Within r²SCAN, Sr2PtScO6 in Fm-3m is found to have a unit cell volume of 512.4 Å³ and a number of atoms in the cell of 40. rock-salt TiN in Fm-3m was studied in GGA-PBE, where its unit cell volume (8 atoms) equals 76.86 Å³.